With r²SCAN, we obtain for Rb3KO2 (P-4m2) a volume of the conventional unit cell of 148.4 Å³ and a number of atoms in the cell of 6. Calculations on PbMgS2 (R3m) with vdW-DF-cx yield a unit cell volume (hexagonal axes) of 344.0 Å³, a number of atoms in the cell of 12 and a volume per atom of 28.67 Å³. With r²SCAN+rVV10, we obtain for Ba3P (C2/m) a volume of the unit cell of 848.8 Å³ and a number of atoms in the cell of 16. With MACE-MPA-0 (machine-learned potential), we obtain for BiO2 (Fm-3m) a volume of the unit cell of 171.0 Å³ and a number of atoms in the cell of 12. With SevenNet-l3i5 (machine-learned potential), we obtain for KNa2PO3S (Cm) a unit cell volume (16 atoms) of 274.6 Å³. With r²SCAN, we obtain for RaYbSi4N7 (P63mc) a unit cell volume of 313.3 Å³ and a number of atoms in the cell of 26. Calculations on Ba2In2Se5 (Pbca) with GGA-PBE yield a conventional cell volume (Z = 8) of 2324 Å³. Calculations on Ir2PtCo3 (P4/mmm) with r²SCAN (remark: doubtful) yield a volume of the unit cell (6 atoms) of 78.94 Å³. Calculations on Li2InGaSe4 (I-4) with SCAN+rVV10 yield a cell volume V (16 atoms) of 389.5 Å³. Calculations on Rb2VNbO6 (Fm-3m) with rSCAN yield a cell volume V of 497.0 Å³, a number of atoms in the cell of 40 and a volume per atom of 12.42 Å³. With PET-OMat-S (machine-learned potential), we obtain for Sr6Bi3I2Br (C2/m) a cell volume of 989.0 Å³ and a number of formula units Z of 2. Calculations on BaPdO2 (P4/mmm) with SevenNet-l3i5 (machine-learned potential) yield a unit cell volume of 66.72 Å³ and a number of formula units Z of 1. Calculations on In3Al4SbAs6 (Cm) with GGA-PBEsol yield a unit cell volume (28 atoms) of 720.0 Å³. Calculations on Mn2SeS (Pmma) with r²SCAN yield a conventional cell volume of 185.4 Å³ and a number of formula units Z of 2. Calculations on yttrium monoiodide (P-6m2) with r²SCAN+rVV10 yield a cell volume V (Z = 1) of 57.66 Å³ and a volume per atom of 28.83 Å³. Calculations on Sc3Rh4Hg2H (I4/mmm) with GGA-PBEsol yield a conventional cell volume (Z = 2) of 309.4 Å³ and a volume per atom of 15.47 Å³. With GGA-PBEsol, we obtain for Ir4GeSi3 (Pmc21) a volume of the conventional unit cell of 229.9 Å³ and a number of atoms in the cell of 16. Calculations on cesium hexaiodotellurate (Fm-3m) with optB88-vdW yield a unit cell volume of 1657 Å³ and a number of formula units Z of 4. With r²SCAN+D3(BJ), we obtain for SnH3BrClF (Pnma) a volume of the unit cell of 593.7 Å³, a number of atoms in the cell of 28 and a volume per atom of 21.21 Å³. With r²SCAN+rVV10, we obtain for ThMnAsN (P4/nmm) a unit cell volume of 149.7 Å³ and a number of formula units Z of 2. Calculations on HfVCN (R3m) with GGA-PBE yield a cell volume V (hexagonal axes, Z = 3) of 126.4 Å³. With r²SCAN, we obtain for Ba3Fe2PbSe9 (P-3m1) a unit cell volume (15 atoms) of 426.8 Å³ and a volume per atom of 28.46 Å³. With PET-OMat-S (machine-learned potential), we obtain for B2 AuZn (Pm-3m) a cell volume of 32.33 Å³, a number of formula units Z of 1 and a volume per atom of 16.16 Å³. Calculations on SrCaTiSnO6 (Pmmm) with PW91 yield a unit cell volume (10 atoms) of 128.0 Å³.